Sc₂PtGa₃ (P3m1, No. 156) by DFT (r2SCAN) → reflectance (450 nm) 55 %, reflectance (550 nm) 55 %, reflectance (633 nm) 52 %, reflectance (650 nm) 53 %
Ti₂CrCo (Fm3̄m, No. 225) by DFT (r2SCAN) → reflectance (450 nm) 48 %, reflectance (550 nm) 49 %, reflectance (633 nm) 57 %, reflectance (650 nm) 59 %
HfTe₂ (P6₃mc, No. 186) by r2SCAN+rVV10 → reflectance (450 nm) 22 %, reflectance (550 nm) 44 %, reflectance (633 nm) 54 %, reflectance (650 nm) 55 %
V₅Mo₄Co (P4/mmm, No. 123) by DFT (r2SCAN) → reflectance (450 nm) 57 %, reflectance (550 nm) 58 %, reflectance (633 nm) 61 %, reflectance (650 nm) 61 %
NbSiTe (P4/nmm, No. 129) by r2SCAN+rVV10 → reflectance (450 nm) 44 %, reflectance (550 nm) 42 %, reflectance (633 nm) 38 %, reflectance (650 nm) 37 %
Au₂AgGe (P4/mmm, No. 123) by DFT (r2SCAN) → reflectance (450 nm) 63 %, reflectance (550 nm) 61 %, reflectance (633 nm) 62 %, reflectance (650 nm) 63 %
BaCuP2 (P2/m) by DFT (r2SCAN) → reflectance (450 nm) 32 %, reflectance (550 nm) 30 %, reflectance (633 nm) 32 %, reflectance (650 nm) 32 %
CaScCo₄ (F4̄3m, No. 216) by DFT (r2SCAN) → reflectance (450 nm) 55 %, reflectance (550 nm) 62 %, reflectance (633 nm) 64 %, reflectance (650 nm) 63 %